Calculated properties

formula & symmetry & theory & remark & net magnetic moment [μB per formula unit] \\
\hline
TiTa2O7 & Pnna & r2SCAN+rVV10 & - & 0.00 \\
Ti4Pd3Cu4 & Immm & r2SCAN & - & 0.00 \\
Ag6Re2O8TeSe & P21 & r2SCAN & - & 0.00 \\
BaLaFeHfO6 & I-4 & PBEsol & not the ground state & 5.0 \\
PdI2Br & C2/c & r2SCAN+rVV10 & - & 0.00 \\
HfGeTe3 & Pnma & r2SCANh & - & 0.00 \\
Li4In3CoO8 & C2/m & r2SCAN & - & 0.00 \\
CrCoB & Fmmm & r2SCAN & - & 1.0 \\
TiSi2O5 & P-1 & r2SCAN & - & 0.00 \\
Cs2MnCl4Br2 & I4/mmm & LDA & other calculations of this phase find no net moment & 3.00 \\
LiMgSn2Ta3WO16 & Cmm2 & r2SCAN & - & 0.00 \\
MnRuSn4 & I422 & r2SCAN & the magnetic order is undecided & 0.00 \\
HfVO4 & P2/c & r2SCAN & the magnetic order is undecided & 0.00 \\
Pb2MgF6 & P2_1 & r2SCAN+rVV10 & - & 0.00 \\
BiGeTe3 & P-31m & vdW-DF-cx & - & 0.00 \\
Bi3SbO7 & P-1 & r2SCANh & - & 0.00 \\
SnSi23 & P3m1 & r2SCAN & - & 0.00 \\
LiCa2PuTe4 & P2/m & r2SCAN+rVV10 & - & 0.00 \\
CuSbSe & Imm2 & r2SCAN & - & 0.00 \\
CaLa5S8 & I-4 & r2SCAN & - & 0.00 \\
BaSrCo2O6 & P-6m2 & AM05 & - & 2.02 \\
LiBa2InS4 & C2 & r2SCAN & - & 0.00 \\
TiTa2O6 & P4_2/mnm & r2SCAN+U & - & 0.00 \\
BaRhSbO6 & P312 & r2SCAN & other calculations of this phase find no net moment & 2.00 \\
monoclinic magnesium tungsten oxide & - & r2SCAN & - & 0.00 \\
VPt3 & Pm-3m & LDA & - & 1.23 \\
V2TiWS8 & Pmm2 & optB86b-vdW & another spin order may be lower & 1.36 \\
Ba2ScPuS6 & P2_1/c & r2SCAN+rVV10 & - & 0.00 \\
chalcopyrite AgAlSe2 & I-42d & r2SCANh & - & 0.00 \\
Ni2Al2Si & P-3m1 & PBE & - & 0.00 \\
Th3SeS2 & P-6m2 & r2SCAN & the magnetic order is undecided & 0.35 \\
Cs2ZrSnTe4 & C2/c & r2SCAN+rVV10 & - & 0.00 \\